Computed values

DFT (r2SCAN) gives monoclinic AuCuNi [C2/m] a size of the Cu NMR quadrupolar coupling CQ of 1.17 MHz and a position of the highest-frequency peak in the copper NQR spectrum of 0.602 MHz.
DFT (r2SCAN) gives tetragonal Ga2ZnCuSr [I-4m2] a size of the Cu NMR quadrupolar coupling CQ of 1.01 MHz, a position of the highest-frequency peak in the copper NQR spectrum of 0.505 MHz, a principal EFG component Vzz at the Ga site of 2.96 ×10²¹ V/m², a Ga quadrupolar asymmetry parameter ηQ of 0.25, a size of the Ga NMR quadrupolar coupling CQ of 12.3 MHz and a position of the highest-frequency peak in the gallium NQR spectrum of 6.19 MHz.
r²SCAN+rVV10 predicts that Ba4SbTe2I [P2/m] has a size of the I NMR quadrupolar coupling CQ of 85.8 MHz and a position of the highest-frequency peak in the iodine NQR spectrum of 25.5 MHz.
r²SCAN+U gives monoclinic TaCoSrO5 [C2/c] a size of the Co NMR quadrupolar coupling CQ of 150 MHz, a position of the highest-frequency peak in the cobalt NQR spectrum of 31.8 MHz, a principal EFG component Vzz at the Ta site of -10.7 ×10²¹ V/m², a Ta quadrupolar asymmetry parameter ηQ of 0.35, a size of the Ta NMR quadrupolar coupling CQ of 824 MHz and a position of the highest-frequency peak in the tantalum NQR spectrum of 174 MHz.